crystal  space group  system  method  result
beta-Cu2P2O7  C2/m  -  HSE06 hybrid DFT  largest sphere-integrated Cu moment magnitude 0.79 Bohr magnetons
BaCu$_8$As$_4$  I4/m, tetragonal  -  r2SCAN meta-GGA  density of electronic states at ε$_F$ 0.29 per eV per atom
CoIr5  Amm2  -  r2SCAN meta-GGA  average QTAIM charge of Co 0.56 e; average QTAIM charge of Ir -0.11 e
HfZrTiSe$_6$  P312, trigonal  ε$_{biax}$ = +1% in the (0001) plane  rev-vdW-DF2  density of electronic states g(E) within roughly 0.2 eV on either side of the Fermi level 0.151 states/eV per atom; elastic strain energy 1.627 meV/atom; average in-plane normal stress (+ tensile, − compressive) 1.209 GPa